r2SCAN gives the silver zinc ruthenium oxide Ag2ZnRuO4 (space group P2/c) a density ρ of 7.31 g cm⁻³, a formation energy with respect to competing phases of 11 meV/atom, an atomization energy per atom of 4.01 eV/atom and a density of states at the Fermi level of 0.05 per eV per atom.
r²SCAN+rVV10 predicts that ErBO3 (space group C2/c) has a density ρ of 7.14 g cm⁻³ and a formation energy with respect to competing phases of -53 meV/atom.
r²SCAN+rVV10 gives a-Nb0.5La0.35Hf0.15O2.075 (remark: a learned potential made the glass) a density ρ of 5.93 g cm⁻³.
r2SCAN predicts that CrNi4 (space group I4/m) has a density ρ of 8.81 g cm⁻³, a formation energy with respect to competing phases of 45 meV/atom, an atomization energy per atom of 4.37 eV/atom and a density of states at the Fermi level of 1.38 per eV per atom.